DFT results

crystal, symmetry, case, method, remark, result
Fr4AuBr3, Cmmm, -, HSE, -, onset energy of strong light absorption (abs. coeff. 10/μm) 3.930 eV; spectral reflectance at 589 nm 7.431 %; index of refraction n for 589 nm light 1.750; extinction coefficient κ (λ = 589 nm) 0.000; index of refraction n for 193 nm light 1.579; extinction coefficient κ (λ = 193 nm) 0.429
Cs2Mn3Te4, Ibam, -, r²SCAN+rVV10, -, C11 37.8 GPa; C12 13.4 GPa; C13 14.7 GPa; C22 39.7 GPa; C23 16.2 GPa; C33 32.8 GPa
HfTi2AlN, Cmcm, -, r²SCAN, -, C11 311 GPa; C12 74.8 GPa; C13 109 GPa; C22 268 GPa; C23 72.3 GPa; C33 318 GPa
La8Ru2Rh3, C2/m, -, r²SCAN, -, electronic DOS at the Fermi energy 0.59 per eV per atom
Na2ZnSnCl6, R3, on the lattice of Na2CdSnCl6, GW (G0W0@HSE06), -, computed minimum vertical band gap 5.367 eV
tripotassium orthovanadate, I-42m, -, r²SCAN+SOC, -, Eg (r2SCAN+SOC) 4.19 eV
Cs2Au2Sn, Fdd2, -, HSE, -, computed smallest direct gap 0.86 eV; bandgap calculated with spin–orbit coupling (SOC) 0.75 eV
Ag3Au3Zn10, P-62m, -, r²SCAN, -, bare Drude plasma energy 5.43 eV; minimum unscreened ħω_p over polarizations 5.04 eV; lowest plasmon energy ħω_pl 10.66 eV; quasi-static Q_LSPR (−ε1/ε2) at 633 nm 1.2; total solar absorptance of an opaque surface 21 %; VLT (10 nm film) 16 %
thulium oxysulfide, P-3m1, temp. 600 K, r²SCAN, -, "single-grain lattice thermal conductivity κl (a axis, 100 nm grain) 6.0 W/(m K); phonon thermal conductivity in the b direction inside one 100 nm grain 6.0 W/(m K); lattice thermal conductivity κL of an individual 100 nm crystallite along the c axis 3.0 W/(m K)"
zircon-type yttrium vanadate, -, substitutional N impurity at the O site (N_O), r²SCAN with HSE06 band edges, further charges may be stable, no. of unpaired electrons for defect charge +3 0.00; no. of unpaired electrons for defect charge +2 1; no. of unpaired electrons for defect charge 0 1; no. of unpaired electrons for defect charge -1 0.00
ScNi4Cu, F-43m, at 2 GPa, mBEEF, -, average DOS within approximately ±0.2 eV of the Fermi level 0.927 states/eV per atom
8H-zinc(II) sulfide, -, temp. 300 K, r²SCAN, -, "single-grain lattice thermal conductivity κl (a axis, 100 nm grain) 10 W/(m K); phonon thermal conductivity in the b direction inside one 100 nm grain 10 W/(m K); lattice thermal conductivity κL of an individual 100 nm crystallite along the c axis 6.7 W/(m K)"
SrAl2Si2, P-3m1, -, r²SCAN, without LO-TO splitting, highest phonon wavenumber at q = 0 (without LO–TO splitting) 372 cm⁻¹
Al3PNSb, P3m1, -, r²SCAN, without LO-TO splitting, highest phonon wavenumber at q = 0 (without LO–TO splitting) 725 cm⁻¹
antimony thiophosphate, P-1, "substitutional As impurity at the S site (As_S), 2i site, fractional coordinates 0.2, 0.87, 0.75, growth regime where this defect forms most readily", r²SCAN+rVV10 with HSE06 band edges, -, defect formation energy with EF halfway between the VBM and CBM 0.73 eV
Hf4C2N, C2/m, -, r²SCAN, -, "abs. cross section per particle volume (small sphere in water, 400–700 nm) 16 μm²/μm³; abs. cross section per particle volume (small sphere in water, 700–1350 nm) 7.3 μm²/μm³"